- tetragonal dilithium tetrafluoroberyllate (Li₂BeF₄) [No. 121]: rev-vdW-DF2 unit-cell volume (Z = 2) 154.1 Å³, volume per atom 11.01 Å³
- trigonal Nb₃MoS₅Se₃ [No. 156]: GFN1-xTB (tight binding) (remark: doubtful: it relaxed to a cell whose proportions differ from the given one's by over 8%) cell volume 206.4 Å³, number of atoms in the cell 12
- SnSe2 [I-42d]: DFT (r2SCAN) unit cell volume (Z = 4) 389.3 Å³
- Sr5BiNi2O10 [I4/mmm]: r²SCAN+U unit cell volume (36 atoms) 498.6 Å³, volume per atom 13.85 Å³
- cubic Ca₂Ru₂O₇ [No. 227]: DFT (r2SCAN) conventional cell volume (Z = 8) 1055 Å³, volume per atom 11.99 Å³
- tetragonal Y₂CoPdC [No. 123]: SevenNet-0 (machine-learned potential) unit cell volume 89.22 Å³, number of atoms in the cell 5
- hexagonal TmPtZn₄ [No. 194]: DFT (r2SCAN) cell volume 197.5 Å³, number of atoms in the cell 12
- zinc-blende ZnTe: PET-OMat-S (machine-learned potential) unit cell volume (8 atoms) 236.3 Å³, volume per atom 29.54 Å³